Calculated properties

According to r2SCAN+D3(BJ), P<sub>2</sub>S<sub>3</sub> (P2<sub>1</sub>/m) has a volume per atom of 20.0 Å³ per atom.
According to r2SCAN, Ag<sub>3</sub>PdGaO<sub>4</sub> (P2<sub>1</sub>/m) has a volume per atom of 13.0 Å³ per atom.